First-principles data

Compound	Space group	Theory	Calculated smallest vertical gap relative to the band gap E_g, both from DD-RSH-CAM [eV]
monoclinic Sr2Bi2O2S3	C2/m	DD-RSH-CAM with spin-orbit coupling	0.10
rhombohedral MgGa3ZrN5	R3m	DD-RSH-CAM with spin-orbit coupling	0.37